crystal	symmetry	system	functional	remark	result
Mo2Cr3C2	No. 12	-	DFT-r2SCAN	-	electronic density of states at the Fermi level N(EF) 0.60 per eV per atom
CaTc2O8	No. 164	-	r2SCAN+rVV10	-	E_hull 11 meV/atom; cohesive energy 5.42 eV atom⁻¹; density 3.58 g/cm3
RbAu2Pb2	No. 12	-	DFT-r2SCAN	-	ħω_p 3.63 eV; square root of the mean-square Fermi velocity 6.92 ×10⁵ m/s; figure of merit ρ0λ 27.7 ×10⁻¹⁶ Ω m²; ħω_p,min 2.00 eV; maximum Drude plasma frequency 4.32 eV; resistivity scaling figure of merit ρλ for the best axis 19.9 ×10⁻¹⁶ Ω m²
Ag3CrS4	No. 121	-	DFT-r2SCAN	-	elastic constant C11 77.5 GPa; elastic constant C12 58.5 GPa; elastic constant C13 54.7 GPa; elastic constant C33 71.9 GPa; elastic constant C44 9.5 GPa; elastic constant C66 11.0 GPa
SrTeSe2	No. 6	Sb dopant on a Se site, Wyckoff 2c, x = -0.01, y = 0.25, z = 0.65, in the chemical potential limit that most favors the defect	r2SCAN+rVV10 with HSE06 band edges	further charges may be stable	E_f(q = -1, EF = E_VBM) 2.18 eV
Hf3C2N	C2/m	-	SevenNet-l3i5 (machine-learned potential)	-	atomic volume 12.3 A^3/atom
Pb2ScBiO6	No. 148	-	MACE-MPA-0 (machine-learned potential)	-	formation energy per atom -1.76 eV atom⁻¹
IrPtIn2	No. 123	-	DFT-r2SCAN	-	Ir 5d contribution to N(EF) in states per eV per Ir atom 0.22; Pt 5d contribution to N(EF) in states per eV per Pt atom 0.23; In 5s contribution to N(EF) in states per eV per In atom 0.026; In 5p contribution to N(EF) in states per eV per In atom 0.16
LaCoGe	P4/nmm	-	DFT-r2SCAN	-	percent a-axis strain at 1% volumetric strain 0.29; percentage change in lattice constant c for a volume change of 1% 0.41
ScCu6Ga4	No. 187	-	DFT-r2SCAN	-	CIELAB lightness L* 82; CIELAB a* 0.00; b* value 4; CIELAB chroma C* 4
Pd6Ag5Sb	No. 71	-	DFT-r2SCAN	-	ratio of absorption cross-section to particle volume for a small sphere suspended in water at wavelengths of 400 to 700 nm 23 μm²/μm³; ratio of absorption cross-section to particle volume for a small sphere suspended in water at wavelengths of 700 to 1350 nm 5.1 μm²/μm³
HgIn2Te3Se	No. 156	-	r2SCAN+rVV10	-	atomic volume 33.1 A^3/atom
Pt2GaGe	No. 59	-	DFT-r2SCAN	-	magnitude of e²qQ/h at the Ge site 12.5 MHz; Ge NQR frequency ν_NQR (highest line) 2.03 MHz
Hf2ZrSe4Te2	Cm	sheet, 2 layers	HSE06+D3	-	valence band maximum below the vacuum level 5.32 eV
Y3O4Cl	No. 63	for T = 300 K	DFT-r2SCAN	-	cubic-to-harmonic force ratio in percent at classical thermal displacements 14; percentage of the inverse lifetime of heat-carrying phonons due to four-phonon collisions 15; percentage of κ_lat carried by phonon coherences 8
Sc2Co5GeB2	No. 127	-	DFT-r2SCAN	-	zz component of the Sc electric-field-gradient tensor in its principal axis system -2.76 ×10²¹ V/m²; EFG asymmetry parameter η at the Sc site 0.03; magnitude of e²qQ/h at the Sc site 14.7 MHz; Sc NQR frequency ν_NQR (highest line) 3.14 MHz; zz component of the Ge electric-field-gradient tensor in its principal axis system 7.74 ×10²¹ V/m²; EFG asymmetry parameter η at the Ge site 0.00